Calculated properties

NiCoGeO4 [Imma] by r2SCAN+U -> magnitude of C_Q(Co) 115 MHz, maximum cobalt nuclear quadrupole resonance (NQR) frequency 24.5 MHz, electric field gradient V_zz at Ge -0.154 ×10²¹ V/m², quadrupole asymmetry parameter for germanium 0.80, magnitude of C_Q(Ge) 0.729 MHz, maximum germanium nuclear quadrupole resonance (NQR) frequency 0.115 MHz